DFT results

Formula & Space group & Method & E$_{hull}$ [meV per atom] & Atomization energy per atom [eV atom⁻¹] & Electronic density of states at the Fermi level N(E$_F$) [per eV per atom] & γ$_{bare}$ [mJ/(mol K²)] & Calculated density [g/cm³] \\
\hline
CrFeRh$_2$ & I-4m2 & r²SCAN & 75 & 4.88 & 0.87 & 8.20 & 9.67 \\
La$_2$Zn$_2$InGa & P3m1 & r²SCAN & 13 & 3.27 & 0.09 & 1.32 & 6.70 \\
Sr3In & P4/mmm & r²SCAN & 65 & 2.22 & 0.72 & 6.84 & 3.50 \\
MgRh$_2$Cu & P4/mmm & r²SCAN & 80 & 4.29 & 0.71 & 6.68 & 8.98 \\